{"compound": "CuAgHgSnS4", "space_group": "I-4", "method": "r²SCAN", "unit cell volume [Å³]": 366.8, "number of atoms in the cell": 16, "volume per atom [Å³]": 22.93}
{"compound": "AgGaS2", "space_group": "P3m1", "method": "PET-MAD-S 1.6 (machine-learned potential)", "volume of the unit cell [Å³]": 75.50, "number of formula units Z": 1}
{"compound": "Cu3Br2I", "space_group": "I4/mmm", "method": "GGA-PBEsol", "conventional cell volume (12 atoms) [Å³]": 235.1}
{"compound": "Na2PbRhF8", "space_group": "P2/m", "method": "r²SCAN", "cell volume V [Å³]": 357.4, "number of atoms in the cell": 24}
{"compound": "ZrTe7S8O32", "space_group": "P1", "method": "HSE06", "unit cell volume (Z = 1) [Å³]": 747.4}
{"compound": "Na4YSb3Te8", "space_group": "P4332", "method": "r²SCAN", "cell volume (64 atoms) [Å³]": 2023}
{"compound": "TeSe2", "space_group": "C2/m", "method": "vdW-DF2", "volume of the conventional unit cell [Å³]": 379.3, "number of formula units Z": 4}
{"compound": "wurtzite indium nitride", "space_group": "P63mc", "method": "GGA-PBE", "volume of the unit cell [Å³]": 63.94, "number of atoms in the cell": 4, "volume per atom [Å³]": 15.99}
{"compound": "Si3C", "space_group": "P-4m2", "method": "GGA-PBEsol", "unit cell volume (Z = 1) [Å³]": 58.47}
{"compound": "SnSi", "space_group": "F-43m", "method": "WC", "unit cell volume [Å³]": 218.8, "number of atoms in the cell": 8}
{"compound": "BaMnRhP2", "space_group": "I-4m2", "method": "AM05", "conventional cell volume (Z = 2) [Å³]": 186.3, "volume per atom [Å³]": 18.63}
{"compound": "SrMn3InAl7Te16", "space_group": "P1", "method": "r²SCAN", "volume of the conventional unit cell (28 atoms) [Å³]": 941.6}
{"compound": "InAl2GaAs2Sb2", "space_group": "P1", "method": "r²SCAN", "conventional cell volume (8 atoms) [Å³]": 217.7}
{"compound": "Ti5Cu6Al", "space_group": "Immm", "method": "r2SCAN+rVV10", "cell volume (24 atoms) [Å³]": 333.8}
{"compound": "SrPdAs", "space_group": "P63/mmc", "method": "r2SCAN+rVV10", "volume of the unit cell [Å³]": 140.1, "number of formula units Z": 2}
{"compound": "IrCoGe2Si2", "space_group": "C2/m", "method": "r²SCAN", "cell volume V (12 atoms) [Å³]": 178.0, "volume per atom [Å³]": 14.83}